VCo2NiSi2 in Pmc21, no. 26
functional: GGA-PBE
remark: another spin order may be lower
total spin moment: 1.91 μB/formula unit

VCrB4 in Pmma, no. 51
functional: r2SCAN meta-GGA
remark: another spin order may be lower
magnetic moment: 2.20 μB per formula unit

MgFeNi2C in P4/mmm
functional: PBEsol+SOC
total spin moment: 0.11 μB/formula unit

Ce2UPu3N6 in C2/m, no. 12
functional: r2SCAN meta-GGA
magnetic moment: 0.84 μB/formula unit